{"formula": "KNaMoO4", "sg": "P21/m, monoclinic", "xc": "DFT-r2SCAN", "Mo–O nearest-neighbor distance [Å]": 1.76, "Na–O nearest-neighbor distance [Å]": 2.33, "K–O nearest-neighbor distance [Å]": 2.64}
{"formula": "Pb6CdSTe6", "sg": "R3m, rhombohedral", "xc": "PET-OMAD-S (machine-learned potential)", "V/N [Å³ per atom]": 31}